| Crystal | Space group | System | Functional | Remark | Result |
|---|---|---|---|---|---|
| MgAg2GeSe4 | C2 | - | DFT (PBEsol) | - | total-energy difference E − E(ordered I-42m) -13.74 meV per atom |
| Fr4AuBr3 | Cmmm | Cu substitutional on Au (Cu_Au), 1-in-4 replacement | HSE06 hybrid DFT | - | unit-cell parameter a 10.65 Å; b-axis lattice constant 15.03 Å; c 5.311 Å; average bond length at the dopant site (6 nearest neighbors) 3.781 Å; relative change in mean atomic volume 0.286 % |
| BaNiCuZn | R3m | - | r2SCAN meta-GGA | - | bulk modulus K 58 GPa |
| Fr2NaGdBr6 | Fm-3m | - | r2SCAN+rVV10 | - | electron density-of-states effective mass 25 mₑ; electron effective density of states (Nc) at 300 K 3.2e+21 cm^-3; energy distance to the next-lowest conduction band with the same spin orientation 0.05 eV; ΔE from CBM to opposite-spin CBM 0.94 eV; effective mass of holes 1.9 mₑ; hole DOS effective mass 7.1 mₑ |
| Sr2CdBiAs | Cmc2_1 | - | r2SCAN+rVV10 | - | distance between the nearest cadmium and arsenic atoms 2.79 Å; distance between the nearest cadmium and bismuth atoms 2.90 Å; distance between the nearest strontium and arsenic atoms 3.17 Å |
| MnMo2Se4 | C2/m | - | r2SCAN+rVV10 | - | calculated E_g 0.31 eV |
| MgCd2Zn3S6 | P31m | - | MACE-MPA-0 (machine-learned potential) | - | bulk modulus K 59 GPa |
| amorphous Ge15As11Se55S19 | - | - | r2SCAN+rVV10 | a learned potential made the glass | site-averaged As Born charge 1.76 e; site-averaged Ge Born charge 2.45 e; site-averaged S Born charge -1.10 e; site-averaged Se Born charge -0.63 e |
| YPtAs | P6_3/mmc | - | r2SCAN meta-GGA | - | resistivity ρ at 300 K 44.0 μΩ cm |
| CaYPd2 | P4/mmm | - | r2SCAN meta-GGA | - | plasma energy 5.47 eV; square root of the mean-square Fermi velocity 7.08 ×10⁵ m/s; ρ_0 × λ 12.6 ×10⁻¹⁶ Ω m²; plasma frequency along the direction where it is lowest 5.41 eV; maximum Drude plasma frequency 5.59 eV; resistivity–mean free path product along the best axis 11.8 ×10⁻¹⁶ Ω m² |
| Mg8Ni2In3 | Cmmm | - | r2SCAN meta-GGA | - | plasma energy 4.93 eV; square root of the mean-square Fermi velocity 7.25 ×10⁵ m/s; ρ_0 × λ 15.5 ×10⁻¹⁶ Ω m²; plasma frequency along the direction where it is lowest 3.60 eV; maximum Drude plasma frequency 5.65 eV; resistivity–mean free path product along the best axis 12.4 ×10⁻¹⁶ Ω m² |
| InGa2PSb2 | Cm | - | r2SCAN meta-GGA | - | unit-cell parameter a 7.412 Å; b-axis lattice constant 4.274 Å; c 10.58 Å; density ρ 5.241 g cm⁻³; nearest-neighbor distance averaged over all atoms 2.550 Å; avg. distance from In to its 4 NNs 2.755 Å |
| Na9GdGe4S12 | C2 | - | r2SCAN meta-GGA | - | E_f -1.21 eV/atom |
| LiBa5Nb4O15 | R-3m | neutral Ba monovacancy (V_Ba) (site 1 of 3), 25-atom cell, chemical potentials of the pure elements | r2SCAN+rVV10 | - | defect formation energy 7.33 eV |
| FrWF6 | C2/c | - | r2SCAN+U | - | francium electric field gradient (V_zz) 2.57 ×10²¹ V/m²; Fr quadrupolar asymmetry parameter η_Q 0.18; tungsten electric field gradient (V_zz) -25.3 ×10²¹ V/m²; W quadrupolar asymmetry parameter η_Q 0.68 |
| Hf2TeS6 | C2/m | - | r2SCAN+SOC | The undoped crystal's own electrons and holes change the coefficient by 10 μV/K or more up to 10¹⁸ per cm³ at 900 K, and the second set's often at heavier doping and lower temperature too. Those values hang on the gap, and on giving electrons and holes the same relaxation time. r2SCAN usually makes a gap too narrow. HSE06 gives these bands a gap of 1.75 eV | σ/τ in the direction of maximum conductivity at zero doping and T = 900 K 0.0054 ×10¹⁸ per Ω m s; second-largest eigenvalue of the σ/τ tensor at zero doping and 900 K 0.0027 ×10¹⁸ per Ω m s; undoped σ/τ along the least conducting axis at 900 K 0.00063 ×10¹⁸ per Ω m s |